DFT results

formula  theory  Bader partial charge averaged over Cd sites [e]  Bader partial charge averaged over Si sites [e]  Bader partial charge averaged over P sites [e]
chalcopyrite CdSiP₂  DFT-r2SCAN  0.66  2.13  -1.39